Calculated properties

## HfNiB4 [Pbam]
r²SCAN results
DOS at the Fermi level (SOC included): 0.30 per eV per atom
cohesion energy calculated with SO coupling: 6.46 eV atom⁻¹

## Sr2Au6Al [Fm-3m]
r²SCAN results
DOS at the Fermi level (SOC included): 0.32 per eV per atom

## Mn2Pd6Au [Fmmm]
r²SCAN results
DOS at the Fermi level (SOC included): 0.51 per eV per atom

## TaMnSi [P-62m]
r²SCAN results
DOS at the Fermi level (SOC included): 0.51 per eV per atom
cohesion energy calculated with SO coupling: 5.69 eV atom⁻¹

## FeVTa6 [I4/mmm, no. 139]
r²SCAN results
DOS at the Fermi level (SOC included): 0.85 per eV per atom
cohesion energy calculated with SO coupling: 6.78 eV atom⁻¹

## Rh2CuSn2 [Pmma]
r²SCAN results
DOS at the Fermi level (SOC included): 0.45 per eV per atom

## InZnPtRh [F-43m, no. 216]
r²SCAN results
DOS at the Fermi level (SOC included): 0.58 per eV per atom

## SnHgCu2Te2Se2 [Fmm2, no. 42]
r2SCAN+rVV10 results
DOS at the Fermi level (SOC included): 0.03 per eV per atom

## Sn3RuNb12 [Pmmm, no. 47]
r²SCAN results
DOS at the Fermi level (SOC included): 0.79 per eV per atom

## Y4SbSe2 [Cmcm]
r2SCAN+rVV10 results
DOS at the Fermi level (SOC included): 0.55 per eV per atom

## Sr5Rh2Bi [I4/mcm]
r²SCAN results
DOS at the Fermi level (SOC included): 0.49 per eV per atom

## CuIr9Nb2 [P4/mmm, no. 123]
r²SCAN results
DOS at the Fermi level (SOC included): 0.72 per eV per atom
cohesion energy calculated with SO coupling: 6.57 eV atom⁻¹